AM05 predicts that CdLi2SiSe4 (I-4) (-2.4% uniaxial strain along [100]) has a calculated energy gap of 2.41 eV.
HSE06 gives ZnSiPSb (I2_12_12_1) a calculated energy gap of 1.10 eV.
HSE06 gives HgMgSi2P4 (I-4) a calculated energy gap of 2.20 eV.
HSE06 predicts that C14H10HgN6S2 (C2/c) has a calculated energy gap of 3.18 eV.
DSH gives AlAgSiTe4 (I-4) a calculated energy gap of 1.98 eV.
r2SCAN gives Mg10LaCa (Pmmm) a calculated energy gap of 0.00 eV.
HSE06 predicts that C2H5LiS (P21/c) has a calculated energy gap of 4.48 eV.
HSE06 predicts that OsMgO4 (Cmmm) has a calculated energy gap of 1.72 eV.